B3 BeS / r²SCAN, quasi-harmonic to first order, at constant pressure, with the electrons' part, if any / r2SCAN isobaric heat capacity at room temperature: 36.6 J/(mol K) [lab value: heat capacity = 34 J/(mol K) (298 K)]
AlCuS4Zn2 in I-4, tetragonal / r²SCAN, quasi-harmonic to first order, at constant pressure, with the electrons' part, if any / r2SCAN isobaric heat capacity at room temperature: 177.6 J/(mol K)
Sc3Te4 in I4/mmm, tetragonal / r²SCAN, quasi-harmonic to first order, at constant pressure, with the electrons' part, if any / r2SCAN isobaric heat capacity at room temperature: 172.9 J/(mol K)
indium beta-alumina (Al11InO17) / r²SCAN, quasi-harmonic to first order, at constant pressure, with the electrons' part, if any / r2SCAN isobaric heat capacity at room temperature: 476 J/(mol K)
LaMg2Ni9 in R-3m / r²SCAN, quasi-harmonic to first order, at constant pressure, with the electrons' part, if any / r2SCAN isobaric heat capacity at room temperature: 290 J/(mol K)
PaSc in P-6m2, hexagonal / r²SCAN+rVV10, quasi-harmonic to first order, at constant pressure, with the electrons' part, if any / r2SCAN isobaric heat capacity at room temperature: 51.0 J/(mol K)
DyMg2Zn in F-43m / r²SCAN, quasi-harmonic to first order, at constant pressure, with the electrons' part, if any / r2SCAN isobaric heat capacity at room temperature: 97.6 J/(mol K)
Al6Ca3LiO12 in Cmm2, orthorhombic / r²SCAN, quasi-harmonic to first order, at constant pressure, with the electrons' part, if any / r2SCAN isobaric heat capacity at room temperature: 381 J/(mol K)
MoTa in Pm-3m, cubic / r²SCAN, quasi-harmonic to first order, at constant pressure, with the electrons' part, if any / r2SCAN isobaric heat capacity at room temperature: 48.4 J/(mol K)
BaMg2Bi2 in P-3m1 / r²SCAN+rVV10, quasi-harmonic to first order, at constant pressure, with the electrons' part, if any / r2SCAN isobaric heat capacity at room temperature: 122.0 J/(mol K)
zinc-blende OZn / r²SCAN, quasi-harmonic to first order, at constant pressure, with the electrons' part, if any / r2SCAN isobaric heat capacity at room temperature: 40.2 J/(mol K) [lab value: OZn (hexagonal, P63mc): heat capacity = 40.2 J/(mol K) (single crystal)]
Ba2F24Ga4Mg7Rb2 in P-3m1, trigonal / r²SCAN+rVV10, quasi-harmonic to first order, at constant pressure, with the electrons' part, if any / r2SCAN isobaric heat capacity at room temperature: 858 J/(mol K)
B6RuY2 in Pbam, orthorhombic / r²SCAN, quasi-harmonic to first order, at constant pressure, with the electrons' part, if any / r2SCAN isobaric heat capacity at room temperature: 151.2 J/(mol K)
clinopyroxene CaZnGe2O6 in C2/c / r²SCAN, quasi-harmonic to first order, at constant pressure, with the electrons' part, if any / r2SCAN isobaric heat capacity at room temperature: 190 J/(mol K)
Ca2LaO6Ru in Pc, monoclinic / r²SCAN+rVV10, quasi-harmonic to first order, at constant pressure, with the electrons' part, if any / r2SCAN isobaric heat capacity at room temperature: 202 J/(mol K)
Ca2HfO4 in Pbam / r²SCAN+rVV10, quasi-harmonic to first order, at constant pressure, with the electrons' part, if any / r2SCAN isobaric heat capacity at room temperature: 141.4 J/(mol K)
3C-SiC in F-43m / r²SCAN, quasi-harmonic to first order, at constant pressure, with the electrons' part, if any / r2SCAN isobaric heat capacity at room temperature: 26.8 J/(mol K) [lab value: heat capacity = 26.9 J/(mol K) (cubic, 298 K)]
ordered K1.5Na1.5Bi in P4/nmm, tetragonal / r²SCAN+rVV10, quasi-harmonic to first order, at constant pressure, with the electrons' part, if any / r2SCAN isobaric heat capacity at room temperature: 102.8 J/(mol K)
Fe6NiO24RhSr8 in Pm-3m, cubic / r²SCAN, quasi-harmonic to first order, at constant pressure, with the electrons' part, if any / r2SCAN isobaric heat capacity at room temperature: 864 J/(mol K)
Er4Sb3 in I-43d, cubic / r²SCAN+rVV10, quasi-harmonic to first order, at constant pressure, with the electrons' part, if any / r2SCAN isobaric heat capacity at room temperature: 178.5 J/(mol K)
AlLa3O6 in Cmc21, orthorhombic / r²SCAN, quasi-harmonic to first order, at constant pressure, with the electrons' part, if any / r2SCAN isobaric heat capacity at room temperature: 203 J/(mol K)
Al2Cr3V3 in Ia-3d, cubic / r²SCAN, quasi-harmonic to first order, at constant pressure, with the electrons' part, if any / r2SCAN isobaric heat capacity at room temperature: 184.8 J/(mol K)
Fe16Ga7Sc6 in Fm-3m, cubic / r²SCAN, quasi-harmonic to first order, at constant pressure, with the electrons' part, if any / r2SCAN isobaric heat capacity at room temperature: 696 J/(mol K)
wurtzite-derived N3PZn2 / r²SCAN+rVV10, quasi-harmonic to first order, at constant pressure, with the electrons' part, if any / r2SCAN isobaric heat capacity at room temperature: 99.6 J/(mol K)